Ba2PO4I [#14] was studied in BEEF-vdW, where its unit cell volume (32 atoms) equals 763.5 Å³.

Within DFT-r2SCAN, NaB2F7 [#5] is found to have a unit cell volume (Z = 2) of 266.2 Å³.

TiNiPt5 [P4/mmm] was studied in DFT-HSE06, where its unit cell volume (Z = 1) equals 108.9 Å³.

Within DFT-PBEsol, CrNb2Si6 [#21] is found to have a unit cell volume (18 atoms) of 243.8 Å³.

Pd2Mo2VTi [#74] was studied in DFT-HSE06, where its unit cell volume equals 357.6 Å³ and its number of formula units Z equals 4.

Within BEEF-vdW, Ga6ZrDy [#225] is found to have a unit cell volume (32 atoms) of 602.2 Å³.

Within DFT-r2SCAN, YSmO2S [#156] is found to have a unit cell volume of 85.50 Å³, a number of atoms in the cell of 5 and a volume per atom of 17.10 Å³.

Within DFT (LDA), SiSn [Pm-3m] is found to have a unit cell volume of 40.62 Å³ and a number of formula units Z of 1.

Within r2SCAN+rVV10, ZnYCsSe3 [#63] is found to have a unit cell volume (Z = 4) of 712.3 Å³.

Within mBEEF, NbKN2 [#227] is found to have a unit cell volume (32 atoms) of 679.9 Å³ and a volume per atom of 21.25 Å³.

Within BEEF-vdW, AuTeI [P21/c] is found to have a unit cell volume of 450.6 Å³ and a number of formula units Z of 4.

PbSi5 [#156] was studied in PET-OMAD-S (machine-learned potential), where its unit cell volume (6 atoms) equals 136.6 Å³ and its volume per atom equals 22.76 Å³.

Within PET-OMat-S (machine-learned potential), Co9WVTi [#160] is found to have a unit cell volume (hexagonal axes, Z = 3) of 406.8 Å³ and a volume per atom of 11.30 Å³.

WNi4 [I4/m] was studied in DFT-PBEsol, where its unit cell volume (10 atoms) equals 112.7 Å³.

MoBr2Cl [Pmmn] was studied in r2SCAN+U+rVV10, where its unit cell volume equals 457.0 Å³, its number of formula units Z equals 4 and its volume per atom equals 28.56 Å³.

Pt3FeSb3As3Te2 [#4] was studied in r2SCAN+rVV10, where its unit cell volume equals 486.5 Å³, its number of atoms in the cell equals 24 and its volume per atom equals 20.27 Å³.

Co2YB6 [#65] was studied in DFT-PBE, where its unit cell volume (Z = 2) equals 164.9 Å³.

PbGe2Si5 [Cm] was studied in DFT-PBEsol, where its unit cell volume (Z = 2) equals 362.5 Å³.

Tc2Re3Mo3Zr4 [#6] was studied in DFT-r2SCAN, where its unit cell volume equals 211.4 Å³, its number of formula units Z equals 1 and its volume per atom equals 17.62 Å³.

InAuPt2 [#123] was studied in DFT-PBEsol, where its unit cell volume (Z = 1) equals 65.80 Å³.

In2TeS4 [#12] was studied in DFT (LDA), where its unit cell volume (14 atoms) equals 335.7 Å³ and its volume per atom equals 23.98 Å³.

Within r2SCAN+D3(BJ)-ATM, ilmenite-type zinc metatitanate [#148] is found to have a unit cell volume (hexagonal axes) of 306.9 Å³ and a number of formula units Z of 6.

Within DFT-HSE06, Y2AuPd3 [P4mm] is found to have a unit cell volume of 117.8 Å³ and a number of atoms in the cell of 6.

Within MACE-MPA-0 (machine-learned potential), InSnBi [I4mm] (remark: doubtful: it relaxed to a cell whose proportions differ from the given one's by over 8%) is found to have a unit cell volume of 176.0 Å³, a number of formula units Z of 2 and a volume per atom of 29.34 Å³.